## NaLi₂AgS₂ (Ibam)
r2SCAN results
volume of the unit cell: 454.1 Å³
number of atoms in the cell: 24

## Ti₄Ta₃VMn₂ (Amm2)
HSE12s results
remark: doubtful: it relaxed to a cell whose proportions differ from the given one's by over 8%
volume of the unit cell (Z = 2): 311.9 Å³